Computed values

| Crystal | Symmetry | Method | B_RPA [GPa] |
|---|---|---|---|
| Sc₃ZnC | Imma | the RPA on the bulk modulus (on r²SCAN's orbitals) | 94.1 |